DFT results

G0W0 from r2SCAN predicts that KTaO3 (potassium tantalum oxide) (Fd-3m) has a theoretical minimum direct gap minus fundamental gap from G0W0, excluding exciton binding of 0.36 eV. G0W0 from r2SCAN predicts that Cs2O2 (Immm) has a theoretical minimum direct gap minus fundamental gap from G0W0, excluding exciton binding of 0.05 eV. G0W0 from r2SCAN gives RbGeCl3 (rubidium germanium trichloride) (P21/m) a theoretical minimum direct gap minus fundamental gap from G0W0, excluding exciton binding of 0.01 eV.